First-principles data

formula & symmetry & system & theory & remark & result \\
\hline
Tb6IrBr10 & P-1 & (201) surface, ending in TbBr3 (out of Tb6IrBr10) over Tb5IrBr7 (out of Tb6IrBr10) and Tb6IrBr10 & r2SCAN+rVV10 & - & surface energy 0.40 J/m2 \\
Cs4AuH3 & No. 69 & ordered variant in Fmm2 & PBEsol+D3 & doubtful: it includes the strain energy of another functional's geometry & formation energy -0.23 eV/atom \\
S & No. 63 & at 4 GPa & LDA & - & lowest optical phonon at the zone centre (negative if imaginary) 94.79 cm⁻¹ \\
LiErP4O12 & No. 15 & - & r2SCAN & - & electron density of states mass 0.53 m_e; effective density of conduction states at 300 K 9.6e+18 per cm³; distance to the next conduction band 0.79 eV; hole mass 17 m_e; hole density of states mass 14 m_e; effective density of valence states at 300 K 1.3e+21 per cm³ \\
C12H22B12Cl12N4 & No. 2 & - & r2SCAN+rVV10 & - & volume 12.6 Å³/atom \\
KAgBeF5 & No. 15 & - & HSE06 & - & sizes of the largest moments within atomic spheres (Ag) 0.61 μB \\
MoSn3As6 & No. 4 & - & r2SCAN+rVV10 & - & formation energy -0.06 eV/atom \\
Sr2Ge3O8 & No. 12 & free carriers (electrons) & HSE06 + SOC & - & Seebeck coefficient at 900 K (doping 1e+18 per cm³) -512 μV/K; Seebeck coefficient at 900 K (doping 1e+19 per cm³) -316 μV/K; Seebeck coefficient at 900 K (doping 1e+20 per cm³) -139 μV/K \\
Ag3PSe4 & P-43m & - & AM05 & - & formation energy 0.02 eV/atom \\
CaGa2Bi2 & No. 166 & - & r2SCAN+rVV10 & - & resistivity times mean free path along worst axis 183 ×10⁻¹⁶ Ω m² \\
PaPt8 & No. 139 & - & r2SCAN & - & net magnetic moment 0.00 μB/atom \\
B20 PdAl & - & - & PBEsol & without LO-TO splitting & highest zone-center phonon frequency 344 cm-1 \\
NiNp3O10 & No. 2 & - & r2SCAN & - & mean electron effective mass 12.00 m_e \\
YWN3 & No. 11 & temperature: 600 K & r2SCAN & - & lattice thermal conductivity 4.5 W/(m K); isotopically pure lattice thermal conductivity 4.5 W/(m K); lattice thermal conductivity in 100 nm grains 3.5 W/(m K); lattice thermal diffusivity 1.9 mm²/s; isochoric heat capacity 2.41 MJ/(m³ K); heat capacity weighted anharmonic linewidth percent of frequency 4.3 \\
YNiZnGe2 & No. 119 & - & r2SCAN & - & reflectance (450 nm) 45 %; reflectance (550 nm) 45 %; reflectance (633 nm) 49 %; reflectance (650 nm) 51 % \\
ordered In0.5Ga0.25Al0.25P0.75Sb0.25 & No. 8 & -2% equibiaxial strain in (001) & HSE06 & - & lowest optical phonon at the zone centre (negative if imaginary) 60.47 cm⁻¹ \\
MnSn2 & No. 140 & - & r2SCAN & - & rms displacement at 298 K (Mn, c) 0.089 Å; rms displacement at 298 K (Mn, perpendicular to c) 0.091 Å; rms displacement at 298 K (Sn, c) 0.108 Å; rms displacement at 298 K (Sn, perpendicular to c) 0.102 Å \\
ZnBr2 & No. 142 & Cu dopant on a Zn site & r2SCAN+rVV10 with HSE06 band edges & - & emission width at 300 K (electron capture at charge 0) 0.32 eV \\
IrSiS & No. 14 & missing Ir atom & r2SCAN with HSE06 band edges & - & emission width at 300 K (electron capture at charge +1) 0.32 eV \\
ZrRh3 on top of BeTe (001) & - & - & r2SCAN with HSE06 band edges & this method failed its lab check & electron barrier 1.57 eV; hole barrier 0.84 eV \\
CuIn3Ga3Ge2 & No. 189 & - & r2SCAN & - & theoretical band gap 0.00 eV \\
AuAlS2 & R-3m & - & PBEsol+D3(BJ) & - & mean electronic relative permittivity 8.024; long-wavelength refractive index (mean over directions) 2.833; birefringence (extraordinary less ordinary index) 0.388 \\
C24H32Cl4N8O2Pt & No. 2 & - & r2SCAN+rVV10 & - & electrons per atom (filled shells, C 2p) 2.8; band centre from the valence band top (filled shells, C 2p) -4.74 eV; electrons per atom (filled shells, O 2p) 4.0; band centre from the valence band top (filled shells, O 2p) -5.63 eV; electrons per atom (filled shells, Cl 3p) 5.4; band centre from the valence band top (filled shells, Cl 3p) -2.00 eV \\
Cu (111) coating on MgO (110) (rock salt structure) & - & - & r2SCAN+rVV10 with HSE06 band edges & - & electron barrier 3.02 eV \\